Simulation summary

PBEsol+DMFT predicts that L12 Pd3V ([001] axis strained uniaxially by +1.5%) has an electronic heat capacity coefficient γ of 73.80 mJ/(mol K²).
PBEsol+DMFT predicts that CoCu15 [P-6m2] has an electronic heat capacity coefficient γ of 30.58 mJ/(mol K²).
PBEsol+DMFT predicts that PtNiSrGe [P2/m] (superlattice with 1/1 periodicity) has an electronic heat capacity coefficient γ of 6.212 mJ/(mol K²).
PBEsol+DMFT gives Mn3V9Si4 [Pm-3m] an electronic heat capacity coefficient γ of 63.26 mJ/(mol K²).
Experimentally, Mo2B (I4/mcm) has a Sommerfeld coefficient of 8.52 mJ/(mol K²). PBEsol+DMFT gives tetragonal dimolybdenum boride (Mo2B) an electronic heat capacity coefficient γ of 5.532 mJ/(mol K²).
PBEsol+DMFT gives SnNb2Ti [Ama2] an electronic heat capacity coefficient γ of 20.404 mJ/(mol K²).
PBEsol+DMFT gives the Sn4AgPd(101) surface [P4/mmm] (thickness t = 7.6 Å) an electronic heat capacity coefficient γ of 4.992 mJ/(mol K²).
PBEsol+DMFT predicts that Al3Mn [P42/mnm] (+1.6% biaxial strain parallel to (001), zero out-of-plane strain) has an electronic heat capacity coefficient γ of 17.168 mJ/(mol K²).